Crystal  Symmetry  Functional  Valence spin splitting [meV]  Valence spin splitting coefficient α [eV Å]  Conduction spin splitting [meV]  Conduction spin splitting coefficient α [eV Å]
C28H38Br2Cu2N2P2PtS2  P-1  r²SCAN+SOC  0.00  0.00  0.00  0.00